Simulation summary

At the r2SCAN meta-GGA level, orthorhombic La2SbS5 [#55] shows a real part of the relative permittivity at 633 nm of 11 and a dielectric loss factor ε″ at 633 nm wavelength of 4.3.
According to r2SCAN meta-GGA, UAuSi [P-6m2] has a dielectric loss factor ε″ at 633 nm wavelength of 20.
According to r2SCAN meta-GGA, LiFe6Ge4 [R-3m] has a real part of the relative permittivity at 633 nm of 3.1 and a dielectric loss factor ε″ at 633 nm wavelength of 23.
According to r2SCAN meta-GGA, orthorhombic Sr2Pt5Cu5 [#47] has a real part of the relative permittivity at 633 nm of -4.1 and a dielectric loss factor ε″ at 633 nm wavelength of 27.
According to r2SCAN meta-GGA, orthorhombic MgPtAl4 [#63] has a real part of the relative permittivity at 633 nm of -9.9 and a dielectric loss factor ε″ at 633 nm wavelength of 29.
According to r2SCAN meta-GGA, orthorhombic Sr3Ga2Ge3 [#63] has a real part of the relative permittivity at 633 nm of 11 and a dielectric loss factor ε″ at 633 nm wavelength of 16.
At the r2SCAN meta-GGA level, hexagonal Pd5AuAl3 [#193] shows a real part of the relative permittivity at 633 nm of -9.2 and a dielectric loss factor ε″ at 633 nm wavelength of 10.
At the r2SCAN meta-GGA level, monoclinic Mg3In2Sn3 [#5] shows a real part of the relative permittivity at 633 nm of -31 and a dielectric loss factor ε″ at 633 nm wavelength of 27.
At the r2SCAN meta-GGA level, orthorhombic LaAg [#62] shows a real part of the relative permittivity at 633 nm of -8.2 and a dielectric loss factor ε″ at 633 nm wavelength of 12.
At the r2SCAN meta-GGA level, monoclinic Co3RuSb8 [#10] shows a real part of the relative permittivity at 633 nm of 26 and a dielectric loss factor ε″ at 633 nm wavelength of 18.
According to r2SCAN meta-GGA, orthorhombic FeCoAlB2 [#38] has a real part of the relative permittivity at 633 nm of 5.2 and a dielectric loss factor ε″ at 633 nm wavelength of 15.
At the r2SCAN meta-GGA level, tetragonal Y2RuSn [#123] shows a real part of the relative permittivity at 633 nm of 1.4 and a dielectric loss factor ε″ at 633 nm wavelength of 23.
At the r2SCAN meta-GGA level, tetragonal KCu4Se3 [#123] shows a real part of the relative permittivity at 633 nm of 5.3 and a dielectric loss factor ε″ at 633 nm wavelength of 2.1.
At the r2SCAN+rVV10 level, NiSnSe4 [C2/m] shows a real part of the relative permittivity at 633 nm of -2.2 and a dielectric loss factor ε″ at 633 nm wavelength of 17.
At the r2SCAN meta-GGA level, Ba2RhZn3Sn4 [P-4m2] shows a real part of the relative permittivity at 633 nm of -5.7 and a dielectric loss factor ε″ at 633 nm wavelength of 18.
At the r2SCAN meta-GGA level, hexagonal TiTaGaC [#187] shows a real part of the relative permittivity at 633 nm of 4.0 and a dielectric loss factor ε″ at 633 nm wavelength of 18.
According to r2SCAN meta-GGA, cubic NiPtCuIn [#216] has a real part of the relative permittivity at 633 nm of -5.2 and a dielectric loss factor ε″ at 633 nm wavelength of 15.
According to r2SCAN meta-GGA, orthorhombic CaLa3Au2 [#26] has a real part of the relative permittivity at 633 nm of -8.3 and a dielectric loss factor ε″ at 633 nm wavelength of 17.
At the r2SCAN meta-GGA level, tetragonal NbVW4 [#123] shows a real part of the relative permittivity at 633 nm of -1.2 and a dielectric loss factor ε″ at 633 nm wavelength of 24.
According to r2SCAN meta-GGA, FePtAl2 [Fm-3m] has a real part of the relative permittivity at 633 nm of -3.7 and a dielectric loss factor ε″ at 633 nm wavelength of 23.
According to r2SCAN meta-GGA, orthorhombic LuB2C [#55] has a real part of the relative permittivity at 633 nm of -0.30 and a dielectric loss factor ε″ at 633 nm wavelength of 9.1.
According to r2SCAN meta-GGA, orthorhombic Sr3Rh3Cu8 [#71] has a real part of the relative permittivity at 633 nm of -3.4 and a dielectric loss factor ε″ at 633 nm wavelength of 17.
According to r2SCAN meta-GGA, orthorhombic Sr3Ga2GeSi [#44] has a real part of the relative permittivity at 633 nm of 11 and a dielectric loss factor ε″ at 633 nm wavelength of 13.
According to r2SCAN meta-GGA, FeB4 [Pnnm] has a real part of the relative permittivity at 633 nm of 10 and a dielectric loss factor ε″ at 633 nm wavelength of 5.3.
At the r2SCAN meta-GGA level, Fe2Pd3Cu [P4/mmm] shows a real part of the relative permittivity at 633 nm of -7.0 and a dielectric loss factor ε″ at 633 nm wavelength of 25.
According to r2SCAN meta-GGA, Co2Ga3 [P-3m1] has a real part of the relative permittivity at 633 nm of 0.83 and a dielectric loss factor ε″ at 633 nm wavelength of 10.
At the r2SCAN meta-GGA level, orthorhombic Ba2Ag5In4 [#69] shows a real part of the relative permittivity at 633 nm of -8.1 and a dielectric loss factor ε″ at 633 nm wavelength of 19.
According to r2SCAN meta-GGA, tetragonal Ta5Ge3 [#140] has a real part of the relative permittivity at 633 nm of 5.8 and a dielectric loss factor ε″ at 633 nm wavelength of 26.
According to r2SCAN meta-GGA, AgZn7Ga4 [P-3m1] has a real part of the relative permittivity at 633 nm of -37 and a dielectric loss factor ε″ at 633 nm wavelength of 24.
At the r2SCAN meta-GGA level, Sc4MgGa5 [P4/mmm] shows a real part of the relative permittivity at 633 nm of -3.9 and a dielectric loss factor ε″ at 633 nm wavelength of 26.
According to r2SCAN meta-GGA, tetragonal ordered V2W0.5Mo2.5 [#123] has a real part of the relative permittivity at 633 nm of -1.7 and a dielectric loss factor ε″ at 633 nm wavelength of 27.
At the r2SCAN meta-GGA level, ScMg12 [I4/mmm] shows a real part of the relative permittivity at 633 nm of -27 and a dielectric loss factor ε″ at 633 nm wavelength of 24.